Ga3Rh (space group P42/mnm, #136) by BEEF-vdW => unit cell volume (Z = 4) 293.8 Å³, volume per atom 18.36 Å³
AgLiO (space group F-43m, #216) by MS-PBEl => volume of the unit cell 156.8 Å³, number of formula units Z 4
Ag8Sb6O19 (space group I23) by r2SCAN => unit-cell volume 839.5 Å³, number of atoms in the cell 66
PbK2Sb2 (space group Ibam, #72) by PET-OMat-S (machine-learned potential) => volume of the unit cell 861.6 Å³, number of atoms in the cell 20
Rb2TaNbO6 (space group Imm2) by r2SCAN => cell volume V 270.3 Å³, number of formula units Z 2, volume per atom 13.52 Å³
PbAl2BaO6 (space group R-3, #148) by r2SCAN+rVV10 => unit-cell volume (hexagonal axes, 30 atoms) 442.0 Å³
Ta3ZrO6 (space group R-3, #148) by r2SCAN => cell volume V (hexagonal axes, 60 atoms) 839.4 Å³, volume per atom 13.99 Å³
AuAg (space group R-3m) by PET-OMat-S (machine-learned potential) => volume of the conventional unit cell (hexagonal axes) 107.0 Å³, number of formula units Z 3
PbHg4Mg3 (space group Im-3m, #229) by r2SCAN => unit cell volume (16 atoms) 365.4 Å³
MnRuH3 (space group R-3c) by r2SCAN => cell volume (hexagonal axes, Z = 6) 236.1 Å³
AlPd2Y3 (space group P4/mmm, #123) by PBEsol => cell volume V 129.0 Å³, number of formula units Z 1
Li4KCsSb2 (space group Pmm2, #25) by r2SCAN+rVV10 => volume of the conventional unit cell 236.6 Å³, number of atoms in the cell 8